Simulation summary

Holes in BaSrTi2N4 (P4mm) was studied in r2SCAN+SOC (remark: The undoped crystal's own electrons and holes change the coefficient by 10 μV/K or more up to 10¹⁸ per cm³ at 900 K, and the second set's often at heavier doping and lower temperature too. Those values hang on the gap, and on giving electrons and holes the same relaxation time. r2SCAN usually makes a gap too narrow. HSE06 gives these bands a gap of 1.83 eV), where its Seebeck coefficient at 900 K (doping 1e+18 per cm³) equals 563 μV/K, its Seebeck coefficient at 900 K (doping 1e+19 per cm³) equals 608 μV/K, its Seebeck coefficient at 900 K (doping 1e+20 per cm³) equals 413 μV/K and its Seebeck coefficient at 900 K (doping 1e+21 per cm³) equals 217 μV/K.
Within r²SCAN, Sc4RhIn12 (Im-3m) is found to have an elastic constant (C11) of 122 GPa, an elastic constant (C12) of 48.0 GPa and an elastic constant (C44) of 28.1 GPa.
Within HSE, a Re_In center in a-InGaZnO4 (average over sites) (remark: this method failed its lab check; a learned potential made the glass; only 1 of 6 sites gave a value) is found to have a transition level above valence band (0/-1) of 2.91 eV, a transition level below conduction band (0/-1) of -0.21 eV, a transition level above valence band (+1/-1) of 3.11 eV and a transition level below conduction band (+1/-1) of -0.41 eV.
perovskite BaHfS3 was studied in r²SCAN, where its shear modulus equals 39.1 GPa, its Young's modulus equals 101 GPa, its Poisson ratio equals 0.29, its density equals 5.55 g/cm³, its hydrostatic bulk modulus equals 79.7 GPa and its universal anisotropy index equals 0.20.